Computed values

rhodium diphosphide (RhP2) (space group No. 58)
functional: r2SCAN meta-GGA
g(EF): 0.29 per eV per atom

Ti6NbBi (space group No. 38)
functional: r2SCAN meta-GGA
g(EF): 0.97 per eV per atom

Ir3PtCu2B3 (space group No. 38)
functional: r2SCAN meta-GGA
g(EF): 0.23 per eV per atom

Mn5As (space group No. 12)
functional: r2SCAN meta-GGA
g(EF): 0.59 per eV per atom

Zr2CuAuGa2 (space group No. 156)
functional: r2SCAN meta-GGA
g(EF): 0.27 per eV per atom

ScMgZr6 (space group No. 38)
functional: r2SCAN meta-GGA
g(EF): 0.91 per eV per atom

Ca3Zn9Ga2 (space group No. 71)
functional: r2SCAN meta-GGA
g(EF): 0.34 per eV per atom

Ba2GeSbAs (space group No. 11)
functional: r2SCAN+rVV10
g(EF): 0.11 per eV per atom